Task: estimate the r2SCAN result for the (001) surface of tetragonal BaCu<sub>2</sub>As<sub>2</sub> (space group No. 139) (half a layer of Ba termination above As).
Answer: outer atoms move out from slab middle (Ba) -0.46 Å

Q: What does r2SCAN give for hexagonal YSc<sub>6</sub>Zr (space group No. 187)?
A: The nearest neighbours (Sc–Sc) is 3.26 Å, the nearest neighbours (Sc–Zr) is 3.27 Å and the nearest neighbours (Y–Sc) is 3.31 Å.

Task: estimate the r2SCAN+rVV10 result for monoclinic YPuI<sub>6</sub> (space group No. 5).
Answer: volume 43.7 Å³/atom

Q: What does r2SCAN+D3(BJ)+SOC give for the V<sub>Y</sub><sup>×</sup> defect (next to 5 Au and 2 Pt) in orthorhombic Y<sub>4</sub>PtAu<sub>3</sub> (space group No. 25) (32-atom host supercell, chemical potentials taken from the elemental phases) (remark: doubtful: it includes the strain energy of another functional's geometry)?
A: The defect formation energy is 3.71 eV.

Q: What does r2SCAN give for hexagonal Y<sub>3</sub>Rh<sub>2</sub>PtSn<sub>3</sub> (space group No. 189)?
A: The electrons per atom (filled shells, Sn 5s) is 1.3, the band centre from the Fermi level (filled shells, Sn 5s) is -7.85 eV, the electrons per atom (filled shells, Sn 5p) is 2.8 and the band centre from the Fermi level (filled shells, Sn 5p) is -2.93 eV.

Q: What does r2SCAN give for cubic Mg<sub>6</sub>Pd<sub>7</sub>Al<sub>16</sub> (space group No. 225)?
A: The shear modulus is 50.3 GPa, the Young's modulus is 131 GPa, the Poisson ratio is 0.30, the density is 4.62 g/cm³, the hydrostatic bulk modulus is 110 GPa and the universal anisotropy index is 0.11.

Task: estimate the r2SCAN+rVV10 result for orthorhombic Tl<sub>2</sub>PuI<sub>2</sub>Br<sub>4</sub> (space group No. 71).
Answer: energy above hull 71 meV/atom, cohesive energy 3.10 eV/atom, density 6.04 g/cm³ and formation energy with spin-orbit coupling -1.152 eV/atom

Task: estimate the r2SCAN result for hole self-trapping in tetragonal CuMg<sub>2</sub>AlSe<sub>4</sub> (space group No. 121).
Answer: trapping energy 0.07 eV, level above valence band 0.24 eV and distortion energy 0.17 eV

Q: What does r2SCAN give for neutral V_Sm in SmCo2In (space group Pmma) (Sm-rich)?
A: The defect formation energy is 2.53 eV.

Q: What does HSE06 give for the H<sub>i</sub> defect in monoclinic Ge<sub>2</sub>P<sub>2</sub>S<sub>6</sub> (space group No. 7)?
A: The transition level above valence band (+1/-1) is 1.52 eV and the transition level below conduction band (+1/-1) is 1.37 eV.

Task: estimate the r2SCAN result for tetragonal V<sub>3</sub>Cr<sub>5</sub> (space group No. 123).
Answer: lattice constant a 2.868 Å, lattice constant c 11.56 Å, density 7.206 g/cm³ and mean distance to the nearest neighbour 2.464 Å

Task: estimate the r2SCAN result for monoclinic Sc<sub>2</sub>Pt<sub>2</sub>Al (space group No. 15).
Answer: reflectance (450 nm) 42 %, reflectance (550 nm) 47 %, reflectance (633 nm) 54 % and reflectance (650 nm) 55 %